Simulation summary

compound; system; method; remark; average in-plane Young's modulus Y_2D [N/m]
ZnIn₂Se₄; freestanding sheet; r2SCAN meta-GGA; doubtful: the smearing may have much effect on the result; 84.43